Calculated properties

| Crystal | Space group | Method | Result |
|---|---|---|---|
| Sc2HfAg | P4/mmm | r2SCAN meta-GGA | plasma frequency 3.78 eV; rms Fermi velocity 3.50 ×10⁵ m/s; resistivity times mean free path 12.9 ×10⁻¹⁶ Ω m²; lowest plasma frequency 2.90 eV; highest plasma frequency 4.15 eV; resistivity times mean free path along best axis 10.9 ×10⁻¹⁶ Ω m² |
| Sb$_{2}$AsTe | No. 166 | r2SCAN+rVV10 | plasma frequency 9.44 eV; rms Fermi velocity 12.4 ×10⁵ m/s; resistivity times mean free path 7.22 ×10⁻¹⁶ Ω m²; lowest plasma frequency 9.43 eV; highest plasma frequency 9.45 eV; resistivity times mean free path along best axis 7.19 ×10⁻¹⁶ Ω m² |
| Sn$_{4}$In | No. 65 | r2SCAN meta-GGA | plasma frequency 8.60 eV; rms Fermi velocity 12.7 ×10⁵ m/s; resistivity times mean free path 8.94 ×10⁻¹⁶ Ω m²; lowest plasma frequency 7.90 eV; highest plasma frequency 9.11 eV; resistivity times mean free path along best axis 7.97 ×10⁻¹⁶ Ω m² |
| NiFe$_{2}$B | No. 82 | r2SCAN meta-GGA | plasma frequency 3.18 eV; rms Fermi velocity 2.48 ×10⁵ m/s; resistivity times mean free path 16.5 ×10⁻¹⁶ Ω m²; lowest plasma frequency 2.99 eV; highest plasma frequency 3.54 eV; resistivity times mean free path along best axis 14.0 ×10⁻¹⁶ Ω m² |
| Ba2BiZnO6 | Fm-3m | r2SCAN meta-GGA | plasma frequency 2.33 eV; rms Fermi velocity 2.34 ×10⁵ m/s; resistivity times mean free path 23.4 ×10⁻¹⁶ Ω m²; spin polarisation of current -94 % |
| Zn$_{6}$FeMn | No. 123 | r2SCAN meta-GGA | plasma frequency 6.80 eV; rms Fermi velocity 8.26 ×10⁵ m/s; resistivity times mean free path 10.7 ×10⁻¹⁶ Ω m²; lowest plasma frequency 6.72 eV; highest plasma frequency 6.96 eV; resistivity times mean free path along best axis 9.75 ×10⁻¹⁶ Ω m² |
| TaAl28 | I-43m | r2SCAN meta-GGA | plasma frequency 4.79 eV; rms Fermi velocity 5.95 ×10⁵ m/s; resistivity times mean free path 14.0 ×10⁻¹⁶ Ω m² |
| In$_{8}$PtLa$_{2}$ | No. 123 | r2SCAN meta-GGA | plasma frequency 4.29 eV; rms Fermi velocity 6.81 ×10⁵ m/s; resistivity times mean free path 19.6 ×10⁻¹⁶ Ω m²; lowest plasma frequency 3.06 eV; highest plasma frequency 4.78 eV; resistivity times mean free path along best axis 16.2 ×10⁻¹⁶ Ω m² |